monoclinic KNaHfS3 (space group C2/m)
functional: r²SCAN
average Bader volume per K atom: 19.7 Å3
average Bader volume per Na atom: 9.6 Å3
average Bader volume per Hf atom: 12.5 Å3
average Bader volume per S atom: 31.9 Å3

monoclinic MnC2O4·2H2O
functional: r2SCAN+U+rVV10
average Bader volume per Mn atom: 10.6 Å3
average Bader volume per H atom: 1.7 Å3
average Bader volume per C atom: 4.9 Å3
average Bader volume per O atom: 15.7 Å3